compound; symmetry; functional; result
monoclinic CuAlSSe; C2, monoclinic; SevenNet-l3i5+D3(BJ) (machine-learned potential); conventional cell volume (Z = 4) 313.7 Å³
orthorhombic MgZn3S2Te2; Pmm2, orthorhombic; SevenNet-l3i5 (machine-learned potential); "unit cell volume 204.5 Å³; number of formula units Z 1"